DFT results

compound  system  method  result
CrB-type HfAl  -  DFT-r2SCAN  elastic stiffness constant C11 190 GPa; elastic stiffness constant C12 70.0 GPa; elastic stiffness constant C13 103 GPa; elastic stiffness constant C22 252 GPa; elastic stiffness constant C23 56.1 GPa; elastic stiffness constant C33 222 GPa
B27 TiSi  under +1.12% shear between [100] and [010]  revTPSS  density of states within about 0.2 eV of the Fermi energy 0.289 states/eV per atom; strain energy per atom 0.976 meV/atom; shear stress τ 1.923 GPa